DFT results

At the r²SCAN level, tetragonal GaAl₂BN₄ [No. 121] (under 3 GPa pressure) shows a calculated bandgap of 3.7 eV.